Simulation summary

Within BEEF-vdW, vacancy-ordered double perovskite Cs2TeBr6 (space group Fm-3m) is found to have a conventional cell volume (Z = 4) of 1502 Å³.